Calculated properties

Within DFT (r2SCAN), VRuB2 (Pmc21, orthorhombic) is found to have a G-modulus of 142 GPa, a Young's modulus of 364 GPa, a Poisson's ratio of 0.28, a density of 7.72 g/cc, a bulk modulus of 279 GPa and a Ranganathan–Ostoja-Starzewski anisotropy index of 0.82.

SrSi2B2O8 (Pnma, orthorhombic) was studied in DFT (r2SCAN), where its S11 at 0 K equals 11.3 1/TPa, its S22 at 0 K equals 6.32 1/TPa, its S33 at 0 K equals 4.98 1/TPa, its S12 at 0 K equals -3.80 1/TPa, its S13 at 0 K equals -0.86 1/TPa and its S23 at 0 K equals -1.21 1/TPa.

ScPd4Ga3 (R-3m, rhombohedral) was studied in DFT (r2SCAN), where its width of the hyperbolic frequency range equals 0.00 eV and its average interband ε₂ between 800 and 2500 nm equals 29.

Within r2SCAN+U, Ni5O8 (C2/m, monoclinic) is found to have a Ni root mean square displacement (1D RMSD) at 298 K of 0.058 Å and an O root mean square displacement (1D RMSD) at 298 K of 0.068 Å.

ZnIn3AsSe4 (P1, triclinic) was studied in r2SCAN+rVV10 and r2SCAN (remark: signs depend on the cell's orientation), where its piezoelectric strain coefficient d31 equals 1.3 pC/N, its piezoelectric strain coefficient d32 equals 0.0 pC/N, its piezoelectric strain coefficient d33 equals -0.4 pC/N, its piezoelectric strain coefficient d34 equals 1.6 pC/N, its piezoelectric strain coefficient d35 equals -3.5 pC/N and its piezoelectric strain coefficient d36 equals 4.0 pC/N.

In2Ga4AlP7 (Imm2) was studied in DFT (PBEsol), where its shear modulus (VRH average) equals 44.11 GPa, its VRH Young's modulus equals 111.6 GPa, its isotropic Poisson ratio (VRH) equals 0.265, its Vickers hardness (empirical model) equals 6.660 GPa and its polycrystalline longitudinal sound velocity equals 5.779 km s⁻¹.

Migration of the O(C)–Va(C) pair in 4H-SiC (q = 0) was studied in hybrid DFT (HSE06) (remark: this method missed its lab check), where its migration energy barrier E_m within the (0 0 1) plane equals 3.23 eV.

Within EAM (force field), Pd2Au8Ag (C2/m, monoclinic) is found to have a B_0 of 165 GPa.